DFT results

tetragonal strontium palladium gallium silicide (Sr2Pd4GaSi3) (space group P-4m2, #115) / r²SCAN / Pd–Si nearest-neighbor distance 2.48 Å / Pd–Ga nearest-neighbor distance 2.54 Å / Sr–Pd nearest-neighbor distance 3.28 Å
tetragonal Sc4Ag3Ga intermetallic (space group P4/mmm, #123) / r²SCAN / Sc–Ga nearest-neighbor distance 2.91 Å / Sc–Ag nearest-neighbor distance 2.94 Å
sanguite (KCuCl3) / r²SCAN / Cu–Cl nearest-neighbor distance 2.25 Å / K–Cl nearest-neighbor distance 3.10 Å
tetragonal Ti2CoNi intermetallic (space group P4/mmm, #123) / r²SCAN / Ti–Co nearest-neighbor distance 2.59 Å / Ti–Ni nearest-neighbor distance 2.59 Å